DFT results

crystal; symmetry; theory; remark; result
TaCN3; P63/m; r2SCAN+rVV10; -; total spin moment 0.00 μB per formula unit
FePd; R-3m; DFT-PBEsol; -; total spin moment per formula unit 3.20 μB
MnSc2O4; #227; r2SCAN+U; -; magnetic moment per formula unit 0.00 μB
La3Cu28TiO48; P1; r2SCAN+U; -; net moment 1.00 μB per formula unit
Na2Ni2NpTe4; C2/m; r2SCAN+rVV10; -; magnetic moment 1.47 μB/formula unit
Rh2Ge; #139; DFT (r2SCAN); -; net magnetic moment per formula unit 0.00 μB
NiAs-type FeSb; P63/mmc; DFT (r2SCAN); -; total magnetic moment 0.00 μB per formula unit
GdRh2In; I4/mmm; DFT (r2SCAN); another spin order may be lower; magnetic moment 7.10 μB/formula unit
chromic chloride; #153; DFT (LDA); another spin order may be lower; magnetic moment 3.0 μB per formula unit
TiTaCo6; #123; DFT-PBE; another spin order may be lower; total magnetic moment 4.32 μB per formula unit
Mn3Fe6Co2Ni4; P-1; DFT-PBEsol; "doubtful; another spin order may be lower"; net moment 10.44 μB per formula unit
Hf3Zr3N; Fd-3m; DFT (r2SCAN); -; net magnetic moment 1.86 μB per formula unit
CoPt2Cu; #47; DFT-PBEsol; -; total magnetic moment 2.63 μB per formula unit
La2Co2O5; Pnma; r2SCAN+U; -; magnetic moment 0.00 μB/formula unit
Cs15NaPd8I16Cl32; #44; HSEsol; -; magnetic moment 0.00 μB per formula unit
Mn2AlSi; #139; PBEsol+SOC; other calculations of this phase find no net moment; magnetic moment per formula unit 4.22 μB